{"formula": "NiSrGe2", "sg": "Cmcm", "case": "under biaxial strain of -1.2% in the (010) plane", "xc": "r2SCAN meta-GGA", "distance from Ge to its farthest first-shell neighbor [Å]": 2.546, "strain along the (010) plane normal [%]": 1.056}